Calculated properties

formula	space group	system	method	remark	result	observed
Sc<sub>4</sub>C<sub>3</sub>(100) grown on monoclinic HfZrO<sub>4</sub>(001) [ferroelectric hafnia (100)]	-	-	r2SCAN+rVV10 with HSE06 band edges	-	valence offset (film less substrate) 4.07 eV; conduction offset (film less substrate) -0.676 eV	-
BaCoN<sub>3</sub>	C2/m	-	r2SCAN	-	energy above hull 0.0 meV/atom; cohesive energy 4.64 eV/atom; density 4.20 g/cm³	-
Ta<sub>3</sub>WMo<sub>2</sub>	P4/mmm	-	r2SCAN	-	plasma frequency 7.44 eV; rms Fermi velocity 7.28 ×10⁵ m/s; resistivity times mean free path 7.30 ×10⁻¹⁶ Ω m²; lowest plasma frequency 6.76 eV; highest plasma frequency 7.76 eV; resistivity times mean free path along best axis 6.70 ×10⁻¹⁶ Ω m²	-
cubic potassium hexabromoiridate (1 1 1) surface	-	t<sub>film</sub> = 5.9 Å	r2SCAN+SOC	-	work function 5.92 eV	-
Sr<sub>4</sub>Al<sub>6</sub>O<sub>12</sub>Te	I-43m	temperature: 300 K	r2SCAN	-	frequency below which heat is carried (50%) 123 cm-1; frequency below which heat is carried (90%) 496 cm-1	-
W<sub>2</sub>Ru<sub>2</sub>CN	Imm2	cell parameters taken from Ti<sub>2</sub>Ru<sub>2</sub>CN	r2SCAN+SOC	-	density of states within about 0.2 eV of the Fermi level 0.594 states/eV per atom	-
Ti2OSe2	I4/mmm	-	HSE06+D3	-	computed band gap 0.81 eV	-
SrMgAuGe<sub>2</sub>	I-4m2	-	r2SCAN	-	volume 21.7 Å³ per atom	-
C26H32N10NiS2	P-1	-	r2SCAN+rVV10	-	mean Bader charge (Ni) 1.32 e; mean Bader charge (C) 0.35 e; mean Bader charge (N) -1.34 e; mean Bader charge (H) 0.08 e; mean Bader charge (S) 0.11 e	-
Y<sub>2</sub>MgAu<sub>3</sub>	P-3m1	-	r2SCAN	-	shear modulus 20.0 GPa; Young's modulus 55.9 GPa; Poisson ratio 0.39; density 10.2 g/cm³; hydrostatic bulk modulus 88.5 GPa; universal anisotropy index 0.94	-
WNbC<sub>2</sub>	P31m	-	HSE06	-	density of states within about 0.4 eV of the Fermi level 0.236 states/eV per atom	-
Hf<sub>6</sub>NbSn<sub>2</sub>	P-62m	-	r2SCAN	-	interband ε2 (3 eV) 14; interband ε2 (5 eV) 10	-
TiGeO3	I4/m	-	GW (G₀W₀@r2SCAN)	-	computed band gap 3.39 eV	-
FeAs	P63/mmc	-	r2SCAN	-	formation energy -0.06 eV per atom	FeAs (westerveldite, Pnma): formation enthalpy -43.51 kJ/mol, or -0.2255 eV/atom (298.15 K)
K<sub>2</sub>HgZn<sub>2</sub>H<sub>6</sub>	P-1	-	r2SCAN shifted to the HSE06 gap	-	onset of direct absorption at 1 per μm 4.05 eV; computed onset above band gap 0.46 eV; onset of direct absorption at 10 per μm 4.15 eV; direct absorption at 589 nm 0.00 per μm; efficiency of an ideal solar cell 0.5 μm thick by direct absorption 0.0 %	-
stannite Ag<sub>2</sub>CdGeSe<sub>4</sub>	-	-	r2SCAN+rVV10	-	shear modulus 12.1 GPa; Young's modulus 33.8 GPa; Poisson ratio 0.40; density 5.72 g/cm³; hydrostatic bulk modulus 55.4 GPa; universal anisotropy index 0.70	-
N<sub>2</sub>H<sub>9</sub>InP<sub>2</sub>O<sub>8</sub>	Fdd2	-	r2SCAN	-	electron density of states mass 0.46 m_e; effective density of conduction states at 300 K 7.9e+18 per cm³; distance to the next conduction band 1.34 eV; hole mass 11 m_e; hole density of states mass 16 m_e; effective density of valence states at 300 K 1.6e+21 per cm³	-
Mn<sub>4</sub>Co<sub>11</sub>Ge<sub>5</sub>	R-3m	-	r2SCAN	-	magnetisation 1.31 T; spin polarisation at Fermi level 26 %	-
Na3Mg(CO3)(PO4)	P21/m	electrons	r2SCAN with spin–orbit coupling	-	highest power factor over relaxation time (300 K) 3.2 ×10¹⁰ W/(m K² s); highest power factor over relaxation time (600 K) 8.7 ×10¹⁰ W/(m K² s); highest power factor over relaxation time (900 K) 15 ×10¹⁰ W/(m K² s)	-
NbRh<sub>3</sub>Zn<sub>2</sub>	Cmmm	-	r2SCAN	-	plasma frequency 2.24 eV; rms Fermi velocity 3.19 ×10⁵ m/s; resistivity times mean free path 35.7 ×10⁻¹⁶ Ω m²; lowest plasma frequency 1.90 eV; highest plasma frequency 2.45 eV; resistivity times mean free path along best axis 31.1 ×10⁻¹⁶ Ω m²	-
BaTeS<sub>3</sub>	Pnma	Sb replacing Te	HSE06	further charges may be stable	transition level above valence band (+1/-1) 0.95 eV; transition level below conduction band (+1/-1) 1.73 eV	-
Ba2Y2O5	C2/m	interstitial O	HSE06	further charges may be stable	transition level above valence band (0/-2) 1.96 eV; transition level below conduction band (0/-2) 2.39 eV	-
Pt<sub>2</sub>GaCrO<sub>8</sub>	Cmmm	-	r2SCAN	-	electrons per atom (filled shells, Pt 5d) 7.4; band centre from the Fermi level (filled shells, Pt 5d) -4.55 eV; electrons per atom (filled shells, Ga 4s) 0.5; band centre from the Fermi level (filled shells, Ga 4s) -6.92 eV; electrons per atom (filled shells, Ga 4p) 0.7; band centre from the Fermi level (filled shells, Ga 4p) -5.15 eV	-
BaIn<sub>2</sub>Te<sub>2</sub>Se<sub>2</sub>	Cccm	-	r2SCAN and r2SCAN+rVV10	-	highest polar longitudinal frequency 220 cm-1	-
LiLa2NbO6	P21/c	+1% uniaxial strain along [001], other dimensions held	r2SCAN	-	mean distance to the nearest neighbour 2.087 Å; shortest distance from La to its first shell of neighbours 2.389 Å; longest distance from La to its first shell of neighbours 2.840 Å	-
YRuIn<sub>5</sub>	P4/mmm	-	HISS+SOC	-	volume 22.5 Å³ per atom	-
NH4Ge3O4(BO4)	P-1	electrons	r2SCAN with spin–orbit coupling	-	highest power factor over relaxation time (300 K) 2.9 ×10¹⁰ W/(m K² s); highest power factor over relaxation time (600 K) 7.9 ×10¹⁰ W/(m K² s); highest power factor over relaxation time (900 K) 14 ×10¹⁰ W/(m K² s)	-
wurtz-stannite Ag<sub>2</sub>ZnSiS<sub>4</sub>	-	under biaxial strain of -2% in the (001) plane	PBEsol+D3	-	computed smallest direct gap 1.632 eV	unstrained Ag2ZnSiS4 (Pc): optical gap 3.28 eV
Cu<sub>2</sub>InGaSe<sub>4</sub>	I-42m	positive charge carriers (holes)	r2SCAN with spin–orbit coupling	The undoped crystal's own electrons and holes change the coefficient by 10 μV/K or more up to 10¹⁹ per cm³ at 300 K, up to 10¹⁹ at 600 K and up to 10²⁰ at 900 K, and the second set's often at heavier doping and lower temperature too. Those values, of which some even have their sign reversed, hang on the gap, and on giving electrons and holes the same relaxation time. r2SCAN usually makes a gap too narrow. HSE06 gives these bands a gap of 0.78 eV	highest power factor over relaxation time (with a coefficient of at least 100 microvolt per K, 300 K) 12 ×10¹⁰ W/(m K² s)	-
FrCr<sub>5</sub>Te<sub>8</sub>	C2/m	-	r2SCAN+rVV10	-	magnetisation 0.45 T; spin polarisation at Fermi level 96 %	-
a-Ta<sub>0.5</sub>Bi<sub>0.3</sub>Ti<sub>0.12</sub>Nb<sub>0.08</sub>O<sub>2.14</sub>	-	-	r2SCAN+rVV10	a learned potential made the glass; this method failed its lab check; its conductivities tend to be low	Allen-Feldman thermal conductivity at 300 K 0.630 W/(m K); thermal diffusivity at 300 K 0.288 mm²/s	-
B<sub>2</sub>AsP	P-4m2	-	r2SCAN+rVV10	-	density 4.21 g/cm³; energy above competing phases 21 meV/atom; cohesive energy 5.09 eV/atom	-